Computed values

r2SCAN meta-GGA run on Hf3Rh5 (Cmmm) finished: D(E_F) with spin-orbit interaction = 0.42 per eV per atom, cohesive energy including spin-orbit coupling = 6.48 eV per atom
HSE06 hybrid DFT run on Au6In5Bi (R32) finished: calculated E_g = 0.00 eV
r2SCAN meta-GGA run on Ta2Fe3Ga (P63/mmc) finished: modulus of rigidity = 106 GPa, tensile modulus = 268 GPa
r2SCAN meta-GGA run on NaInO2 (R-3m) finished: modulus of rigidity = 64 GPa, tensile modulus = 159 GPa
r2SCAN+rVV10 run on C17H14O3S (P-1) finished: first-neighbor distance r(C–H) = 1.08 Å, nearest-neighbour spacing d(C–C) = 1.37 Å, first-neighbor distance r(C–O) = 1.40 Å, first-neighbor distance r(O–S) = 1.43 Å
r2SCAN+rVV10 run on Pm-3m ZrRh3(100) on C2/m Al2O3(100) (remark: this method failed a lab check: work of separation) finished: interfacial work of separation = 1.51 J m-2
r2SCAN meta-GGA run on Sc4AuZn3 (P4/mmm) finished: average net Bader charge per Sc atom = 1.50 e, average net Bader charge per Au atom = -1.79 e, average net Bader charge per Zn atom = -1.40 e
r2SCAN meta-GGA run on Ni12SnSb3 (P4/mmm) finished: unscreened Drude plasma frequency ħω_p = 3.37 eV, lowest principal unscreened plasma frequency = 3.03 eV, lowest plasmon excitation energy = 16.70 eV, −ε′/ε″ (633 nm) = 0.55, solar absorptance α_s (opaque) = 39 %, visible light transmittance of a 10 nm film = 28 %
r2SCAN meta-GGA run on YNi2Sn (P63/mmc) finished: Fermi-level density of states = 0.55 per eV per atom
r2SCAN meta-GGA run on LiSrRhH6 (F-43m) finished: ΔH_f = -0.56 eV per atom
r2SCAN meta-GGA run on Co6AgP4 (P-6m2) finished: stiffness coefficient c11 = 367 GPa, stiffness coefficient c12 = 142 GPa, stiffness coefficient c13 = 157 GPa, stiffness coefficient c33 = 330 GPa, stiffness coefficient c44 = 101 GPa
r2SCAN+rVV10 run on Cs2HgSe2 (Pbam) finished: bulk modulus divided by modulus of rigidity = 2.36, longitudinal acoustic velocity = 2.19 km/s, transverse elastic wave velocity v_t = 1.14 km/s, average speed of sound = 1.28 km/s, T_D = 111 K, κ_L,min = 0.21 W m⁻¹ K⁻¹
Meep, on r2SCAN run on MgRhCd (P21/c) finished: extinction ratio of the wire-grid polarizer at 365 nm = 26.8 dB, optical transmittance of the wire grid at a wavelength of 365 nm = 66 %
r2SCAN meta-GGA run on TiS2 (I4/m) finished: mean Ti Bader volume = 8.8 Å^3, mean S Bader volume = 26.8 Å^3
r2SCAN meta-GGA run on KBe2B3O7 (C2/c), at 300 K finished: wavenumber below which vibrational modes carry 50% of the heat current = 81 cm⁻¹, wavenumber below which vibrational modes carry 90% of the heat current = 493 cm⁻¹
r2SCAN+rVV10 run on Rb3HSe (Pm-3m) finished: first-neighbor distance r(Rb–H) = 2.68 Å, first-neighbor distance r(Rb–Se) = 3.79 Å
r2SCAN+U and HSE06 run on Bi2FeCrO6 (R3) finished: strongest infrared line wavenumber = 273 cm⁻¹, absolute infrared intensity of the most intense band = 1838 km/mol, sum of infrared (IR) band intensities = 11569 km/mol, highest polar longitudinal optical phonon frequency = 677 cm⁻¹
r2SCAN+U+rVV10 run on GdCrBr6 (C2) finished: spin splitting between the valence band edges = 0.02 eV, energy separation between the spin-up and spin-down conduction band minima = 1.36 eV
r2SCAN+U run on Fe2(PO4)Cl (C2/c) finished: stiffness coefficient c11 = 167 GPa, stiffness coefficient c12 = 92.1 GPa, stiffness coefficient c13 = 61.1 GPa, stiffness coefficient c22 = 134 GPa, stiffness coefficient c23 = 75.5 GPa, stiffness coefficient c33 = 116 GPa
r2SCAN meta-GGA run on Mg6Bi2PN(110) surface (Fm-3m), terminated by 2 Mg over Mg2Bi2PN finished: surface formation energy = 1.00 J m-2
r2SCAN meta-GGA run on PdGaSb (P42/mmc) finished: lightness in the CIE L*a*b* color space = 82, a* value = 5, color parameter b* = -2, chroma in the CIE L*a*b* colour space = 5
r2SCAN+rVV10 run on ZrS4Cl6 (P-1) finished: electron effective mass = 17.00 m₀
r2SCAN+rVV10 run on I-4 ZnAl2Te4(100) on Cmc21 Sr2Nb2O7(010) finished: interfacial work of separation = 0.18 J m-2, shortest interfacial contact distance = 3.20 Å, interfacial dipole energy = -0.49 eV
HSE06 hybrid DFT run on InGaZnO4 (P2/m), N dopant on an O site, an ordered alloy (remark: N_O(+5) may not be converged) finished: magnetic moment (q = +5) = 0 μB
HSE06 with spin–orbit coupling run on CdUO4 (Cmmm), holes finished: thermopower at 300 K for a doping level of 1e+18 cm⁻³ = 767 uV/K, thermopower at 300 K for a doping level of 1e+19 cm⁻³ = 568 uV/K, thermopower at 300 K for a doping level of 1e+20 cm⁻³ = 371 uV/K, thermopower at 300 K for a doping level of 1e+21 cm⁻³ = 181 uV/K
SevenNet-0 (machine-learned potential) run on Pd3AgCu3AuIn4 (P3m1) finished: ΔH_f = -0.19 eV per atom
r2SCAN+DMFT at 600 K with J = 0.7 eV and a fixed double counting, paramagnetic run on Co3Ge (Fm-3m), j: 0.7, double counting: fixed, bands: r2scan, kelvin: 600 finished: PM-state E_gap (DMFT) = 0.0 eV, largest long-lived local moment along one axis in paramagnetic DMFT = 0.82 μB, largest unscreened (instantaneous) local moment along one axis within DMFT = 1.52 μB
r2SCAN+SOC run on HfMn2Sb2 (I4/mmm) finished: density of states N(E) averaged over approximately E_F ± 0.2 eV = 0.530 states/eV per atom, largest single-site spin moment (m_max) = 3.583 μB, maximum absolute site-resolved orbital moment m_orb = 0.031 μB
r2SCAN meta-GGA run on V3Mo8 (C2/m) finished: width of the hyperbolic region = 0.00 eV, mean imaginary part of the interband dielectric function from 800 to 2500 nm = 37
r2SCAN meta-GGA run on Y4PtAsSe2 (P2/m) finished: ΔH_f = -1.79 eV per atom
HSE06 hybrid DFT run on BaZnSi3 (I-4m2) finished: wavenumber of the lowest-lying optical phonon at the Brillouin zone centre (negative if imaginary) = 114.4 cm⁻¹
r2SCAN meta-GGA run on Pd4Cu3In2 (C2/m) finished: compression modulus = 151 GPa